Q: What does r2SCAN + spin-orbit coupling give for p-type conduction in rhombohedral aluminium arsenite (R-3)?
A: The Seebeck coefficient at 300 K (doping 1e+18 per cm³) is 523 μV/K, the Seebeck coefficient at 300 K (doping 1e+19 per cm³) is 327 μV/K, the Seebeck coefficient at 300 K (doping 1e+20 per cm³) is 151 μV/K and the Seebeck coefficient at 300 K (doping 1e+21 per cm³) is 51 μV/K.

Task: estimate the HSE06 + spin-orbit coupling result for electron carriers in tetragonal AgCuCdSiS4 (I-4).
Answer: Seebeck coefficient at 300 K (doping 1e+18 per cm³) -304 μV/K, Seebeck coefficient at 300 K (doping 1e+19 per cm³) -129 μV/K and Seebeck coefficient at 300 K (doping 1e+20 per cm³) -34 μV/K

Task: estimate the r2SCAN + spin-orbit coupling result for electron carriers in hexagonal SnNb3S6 (P6_322) (remark: The undoped crystal's own electrons and holes change the coefficient by 10 μV/K or more up to 10²¹ per cm³ at 300 K, up to 10²¹ at 600 K and up to 10²¹ at 900 K, and the second set's often at heavier doping and lower temperature too. Those values, of which some even have their sign reversed, hang on the overlap, and on giving electrons and holes the same relaxation time. r2SCAN can close a real gap. HSE06 gives these bands no gap).
Answer: Seebeck coefficient at 300 K (doping 1e+18 per cm³) 14 μV/K, Seebeck coefficient at 300 K (doping 1e+19 per cm³) 14 μV/K, Seebeck coefficient at 300 K (doping 1e+20 per cm³) 15 μV/K and Seebeck coefficient at 300 K (doping 1e+21 per cm³) 20 μV/K

Q: What does HSE06 give for electron carriers in tetragonal TmBi2O4Br (P4/mmm)?
A: The Seebeck coefficient at 300 K (doping 1e+18 per cm³) is -326 μV/K, the Seebeck coefficient at 300 K (doping 1e+19 per cm³) is -146 μV/K and the Seebeck coefficient at 300 K (doping 1e+20 per cm³) is -40 μV/K.